DFT results

## Ta5B6 (space group Cmmm)
DFT-r2SCAN results
spectral extent of optical hyperbolicity: 0.00 eV
average interband contribution to Im(ε) in the 800–2500 nm range: 39